crystal; space group; theory; remark; result
FeNi; P-3m1; DFT-r2SCAN; -; conventional cell volume (4 atoms) 44.80 Å³
BeSiF6; R-3; DFT-r2SCAN; -; "volume of the conventional unit cell (hexagonal axes) 219.6 Å³; number of formula units Z 3"
CaZn5O6; R3; SevenNet-0 (machine-learned potential); -; "volume of the unit cell (hexagonal axes) 473.0 Å³; number of atoms in the cell 36; volume per atom 13.14 Å³"
Na2BeC4; P4_2/nmc; DFT-PBEsol; -; "cell volume 190.4 Å³; number of atoms in the cell 14"
cubic GaP; -; GFN1-xTB (tight binding); -; "volume of the conventional unit cell (Z = 4) 180.3 Å³; volume per atom 22.54 Å³"
stannite Cu2CdGeS4; -; vdW-DF3-opt1; -; unit-cell volume (16 atoms) 313.1 Å³
MgCd2Sn2Se5; R3m; vdW-DF; -; "conventional cell volume (hexagonal axes) 794.5 Å³; number of formula units Z 3; volume per atom 26.48 Å³"
NaAlSeS; C2; PET-OMat-S (machine-learned potential); -; cell volume V (16 atoms) 397.3 Å³
Zn2SeS; R3m; DFT-r2SCAN; doubtful: the cell may not be fully relaxed; unit-cell volume (hexagonal axes, 12 atoms) 215.2 Å³
In6C3Te2S; Cm; MACE-MPA-0 (machine-learned potential); -; "unit cell volume 576.6 Å³; number of formula units Z 2"
NbZn15Sn16As24N8; P1; DFT-r2SCAN; -; "volume of the conventional unit cell 1398 Å³; number of atoms in the cell 64"
double perovskite Ba2ZnMoO6; -; DFT (LDA); -; "volume of the conventional unit cell 508.1 Å³; number of formula units Z 4"